With r2SCAN+rVV10, we obtain for monoclinic Pb3Cu2I8 [C2/m] a mean Bader effective charge QB of Pb of 0.98 e, a mean Bader effective charge QB of Cu of 0.36 e and a mean Bader effective charge QB of I of -0.46 e.

Calculations on orthorhombic Cs3Ti2Br9 [Cmc21] with r2SCAN+U+rVV10 yield a mean Bader effective charge QB of Cs of 0.86 e, a mean Bader effective charge QB of Ti of 1.79 e and a mean Bader effective charge QB of Br of -0.68 e.

Calculations on Ba3YPt2O9 [P-3m1] with DFT (r2SCAN) yield a mean Bader effective charge QB of Ba of 1.59 e, a mean Bader effective charge QB of Y of 2.19 e, a mean Bader effective charge QB of Pt of 1.73 e and a mean Bader effective charge QB of O of -1.16 e.

With DFT (r2SCAN), we obtain for NbZnGa [Amm2] a mean Bader effective charge QB of Nb of 0.66 e, a mean Bader effective charge QB of Zn of -0.29 e and a mean Bader effective charge QB of Ga of -0.37 e.